tetragonal Mg-Fe-Ir-Al compound MgFe2Ir4Al (P4mm, tetragonal) by r2SCAN => magnetic moment per formula unit 0.00 μB
PtNO2F6 (Cmmm) by PBEsol => total magnetic moment 0.87 μB/formula unit
cubic La4Sb3H3 (I-43d, cubic) by r2SCAN => total magnetic moment 0.00 μB/formula unit
orthorhombic strontium manganese aluminum telluride (Sr2MnAlTe5) (Cmc21, orthorhombic) by r2SCAN+rVV10 => magnetic moment 4.00 μB/formula unit
trigonal BaGeTeO6 (P312, trigonal) by r2SCAN+rVV10 => total magnetic moment 0.00 μB per formula unit
L12 Fe3Pt by PBE => magnetic moment 8.43 μB/formula unit
Pd3AgBe2 (P4/mmm) by r2SCAN => magnetic moment per formula unit 0.00 μB
Na2NiO2 (Immm) by r2SCAN => net magnetic moment 0.00 μB/formula unit
trigonal molybdenum sulfide (MoS3) (P-3m1, trigonal) by r2SCAN+rVV10 => magnetic moment per formula unit 0.00 μB
hexagonal scandium molybdenum nitride (Sc2MoN4) (P63/mmc, hexagonal) by r2SCAN => total spin moment per formula unit 0.00 μB
orthorhombic strontium iodide (SrI2) (Pbcn, orthorhombic) by r2SCAN+rVV10 => magnetic moment per formula unit 0.00 μB
Sr2YTaO6 (I4/m) by r2SCAN => M_tot per f.u. 0.00 Bohr magnetons